DFT results

Q: What does HSE06 give for VTiF$_6$ (#225)?
A: The theoretical lowest direct bandgap is 1.42 eV.

Task: estimate the r2SCAN result for RbBF$_4$ (#62).
Answer: G 7 GPa and tensile modulus 19 GPa

Task: estimate the r2SCAN+rVV10 result for a-Te-Ga-Sb-Se (28 at.% Ga, 27 at.% Sb and 6 at.% Se, balance Te) (remark: a learned potential made the glass; this method failed its lab check; its conductivities tend to be low).
Answer: harmonic (Allen-Feldman) thermal conductivity at 100 K 0.140 W/(m·K), harmonic (Allen-Feldman) thermal conductivity at 150 K 0.146 W/(m·K), harmonic (Allen-Feldman) thermal conductivity at 200 K 0.148 W/(m·K), harmonic (Allen-Feldman) thermal conductivity at 250 K 0.150 W/(m·K), harmonic (Allen-Feldman) thermal conductivity at 400 K 0.151 W/(m·K) and harmonic (Allen-Feldman) thermal conductivity at 500 K 0.151 W/(m·K)

Q: What does r2SCAN give for B2 YSb?
A: The magnetization M is 0.00 μB per atom.

Q: What does r2SCAN give for MoWV$_2$ (#123)?
A: The unscreened plasma energy of the conduction electrons is 7.57 eV, the lowest plasmon energy is 11.44 eV, the negative of the ratio of the real to the imaginary part of the permittivity at 633 nm is 0.01, the α$_s$ (opaque sample) is 34 %, the T$_{vis}$ of a 10 nm film is 16 % and the spectral width of the hyperbolic regime is 0.00 eV.

Q: What does HSE06 give for tungsten substituting for gallium (WGa) in a-Ga$_2$O$_3$ (remark: this method missed its lab check; a learned potential made the glass; often inside a band)?
A: The σ of the vertical level E − E$_V$ over sites, q = +3 → +2 is 0.10 eV.

Q: What does HSE06 + SOC give for HfTiS6 (Pm)?
A: The ratio of electrical conductivity to relaxation time along the highest-conductivity axis at 900 K without doping is 0.0025 ×10¹⁸ per Ω m s, the second-largest eigenvalue of the σ/τ tensor at zero doping and 900 K is 0.00092 ×10¹⁸ per Ω m s and the smallest principal value of intrinsic σ/τ at 900 K is 6.2e-05 ×10¹⁸ per Ω m s.

Task: estimate the HSE06 result for GaMnCuSe$_3$ (#122).
Answer: theoretical energy gap 1.89 eV

Q: What does r2SCAN+rVV10 give for Ra$_2$Te$_3$ (#2)?
A: The closest Te–Te contact distance is 3.08 Å and the nearest-neighbour bond length d(Ra–Te) is 3.54 Å.

Q: What does r2SCAN give for La2Fe2O5S2 (C2/m)?
A: The EFG V$_{zz}$ (S) is 27.0 ×10²¹ V/m², the S-site field-gradient asymmetry parameter is 0.08, the S quadrupolar coupling constant C$_Q$ (absolute value) is 45.2 MHz and the highest nuclear quadrupole resonance frequency of sulfur is 22.6 MHz.

Q: What does BEEF-vdW, on RPBE's structures give for the (110) surface of TiP$_2$ (#140) (slab: large)?
A: The CO adsorption energy (BEEF-vdW) is -0.52 eV.

Task: estimate the HSE06 result for MgBaS$_2$ (#129).
Answer: theoretical lowest direct bandgap 3.45 eV and theoretical band gap including spin-orbit coupling 2.96 eV